Calculated properties

Q: What does DFT (r2SCAN) give for BiMg2SbO6 (R3)?
A: The quadrupole coupling size (Sb) is 24.8 MHz and the highest NQR line (Sb) is 7.43 MHz.

Q: What does r2SCAN+rVV10 give for C4H12Cl2PdS2 (P21/c)?
A: The quadrupole coupling size (Cl) is 37.6 MHz and the highest NQR line (Cl) is 18.9 MHz.

Task: estimate the r2SCAN+rVV10 result for NaLiWS4 (Cmcm).
Answer: quadrupole coupling size (Li) 0.026 MHz, highest NQR line (Li) 0.014 MHz, field gradient Vzz (W) 3.98 ×10²¹ V/m² and field gradient's asymmetry (W) 0.84

Task: estimate the DFT (r2SCAN) result for Mn3Co4As (I4/mmm).
Answer: quadrupole coupling size (As) 6.08 MHz and highest NQR line (As) 3.04 MHz

Task: estimate the DFT (r2SCAN) result for La2Ir4AlSn3 (P-4m2).
Answer: quadrupole coupling size (Al) 2.32 MHz and highest NQR line (Al) 0.696 MHz

Task: estimate the DFT (r2SCAN) result for AgMgSc2 (P4/mmm).
Answer: quadrupole coupling size (Mg) 3.19 MHz, highest NQR line (Mg) 0.958 MHz, field gradient Vzz (Ag) -3.40 ×10²¹ V/m² and field gradient's asymmetry (Ag) 0.00

Task: estimate the DFT (r2SCAN) result for Ga2Fe4Mn2C (P4/mmm).
Answer: quadrupole coupling size (Ga) 2.82 MHz, highest NQR line (Ga) 1.41 MHz, field gradient Vzz (C) 0.10 ×10²¹ V/m² and field gradient's asymmetry (C) 0.00

Task: estimate the r2SCAN+rVV10 result for UCu2K2Se4 (C2/m).
Answer: quadrupole coupling size (Cu) 6.78 MHz and highest NQR line (Cu) 3.80 MHz

Task: estimate the DFT (r2SCAN) result for Al5CoLa (P4/mmm).
Answer: quadrupole coupling size (Co) 14.8 MHz and highest NQR line (Co) 3.17 MHz

Task: estimate the r2SCAN+U result for UIn2SrBr8 (P-1).
Answer: quadrupole coupling size (In) 135 MHz and highest NQR line (In) 21.6 MHz

Q: What does r2SCAN+rVV10 give for CsNaZrCl6 (P-31c)?
A: The quadrupole coupling size (Na) is 0.490 MHz, the highest NQR line (Na) is 0.245 MHz, the field gradient Vzz (Zr) is -0.76 ×10²¹ V/m², the field gradient's asymmetry (Zr) is 0.00, the quadrupole coupling size (Zr) is 3.25 MHz and the highest NQR line (Zr) is 0.975 MHz.

Task: estimate the r2SCAN+rVV10 result for C28H28Cu2I2N6S2 (P-1).
Answer: quadrupole coupling size (S) 34.5 MHz, highest NQR line (S) 19.4 MHz, field gradient Vzz (I) 33.9 ×10²¹ V/m², field gradient's asymmetry (I) 0.55, quadrupole coupling size (I) 564 MHz and highest NQR line (I) 161 MHz

Task: estimate the r2SCAN+rVV10 result for C12H8Br2MnN4 (Pnnm).
Answer: quadrupole coupling size (Br) 83.6 MHz and highest NQR line (Br) 41.8 MHz

Task: estimate the DFT (r2SCAN) result for RhK2Rb2O4 (C2/m).
Answer: quadrupole coupling size (K) 5.22 MHz, highest NQR line (K) 2.62 MHz, field gradient Vzz (Rh) 12.8 ×10²¹ V/m², field gradient's asymmetry (Rh) 0.01, field gradient Vzz (O) -7.44 ×10²¹ V/m² and field gradient's asymmetry (O) 0.13

Task: estimate the DFT (r2SCAN) result for ZrCo4Sn6 (I-42m).
Answer: quadrupole coupling size (Co) 20.5 MHz and highest NQR line (Co) 4.39 MHz

Task: estimate the DFT (r2SCAN) result for In4Ca3Ge2 (P-62m).
Answer: quadrupole coupling size (Ge) 58.6 MHz and highest NQR line (Ge) 9.76 MHz

Task: estimate the DFT (r2SCAN) result for AlGaCr (P4_2/mmc).
Answer: quadrupole coupling size (Ga) 58.7 MHz, highest NQR line (Ga) 30.3 MHz, field gradient Vzz (Al) 5.12 ×10²¹ V/m², field gradient's asymmetry (Al) 0.60, quadrupole coupling size (Al) 18.2 MHz and highest NQR line (Al) 5.14 MHz

Task: estimate the r2SCAN+rVV10 result for TiCs2TeSe2 (Cmcm).
Answer: quadrupole coupling size (Ti) 15.2 MHz, highest NQR line (Ti) 3.14 MHz, field gradient Vzz (Te) 4.34 ×10²¹ V/m², field gradient's asymmetry (Te) 0.34, field gradient Vzz (Se) 4.34 ×10²¹ V/m² and field gradient's asymmetry (Se) 0.94

Task: estimate the DFT (r2SCAN) result for Sn2FeZr3Hf3 (P-62m).
Answer: quadrupole coupling size (Zr) 26.4 MHz, highest NQR line (Zr) 7.43 MHz, field gradient Vzz (Fe) 6.28 ×10²¹ V/m², field gradient's asymmetry (Fe) 0.38, field gradient Vzz (Sn) 13.2 ×10²¹ V/m² and field gradient's asymmetry (Sn) 0.06

Task: estimate the r2SCAN+rVV10 result for BaCuAs (P63/mmc).
Answer: quadrupole coupling size (Cu) 59.9 MHz, highest NQR line (Cu) 30.0 MHz, field gradient Vzz (As) -7.35 ×10²¹ V/m², field gradient's asymmetry (As) 0.00, quadrupole coupling size (As) 55.2 MHz and highest NQR line (As) 27.6 MHz

Q: What does DFT (r2SCAN) give for Ga2PtMgBa (Imm2)?
A: The quadrupole coupling size (Mg) is 6.15 MHz and the highest NQR line (Mg) is 1.73 MHz.

Task: estimate the DFT (r2SCAN) result for Zn2Mg4Ca (P4_2/mnm).
Answer: quadrupole coupling size (Mg) 3.61 MHz, highest NQR line (Mg) 1.08 MHz, field gradient Vzz (Zn) -2.39 ×10²¹ V/m², field gradient's asymmetry (Zn) 0.79, quadrupole coupling size (Zn) 7.05 MHz and highest NQR line (Zn) 1.93 MHz

Task: estimate the DFT (r2SCAN) result for AlSc4GeN2 (P-6m2).
Answer: quadrupole coupling size (Ge) 113 MHz, highest NQR line (Ge) 18.9 MHz, field gradient Vzz (N) 0.34 ×10²¹ V/m², field gradient's asymmetry (N) 0.00, quadrupole coupling size (N) 0.168 MHz and highest NQR line (N) 0.126 MHz

Task: estimate the DFT (r2SCAN) result for FeZr3Sc3Sb2 (P-62m).
Answer: quadrupole coupling size (Zr) 11.5 MHz, highest NQR line (Zr) 3.17 MHz, field gradient Vzz (Fe) 3.61 ×10²¹ V/m², field gradient's asymmetry (Fe) 0.00, field gradient Vzz (Sb) 0.39 ×10²¹ V/m² and field gradient's asymmetry (Sb) 0.00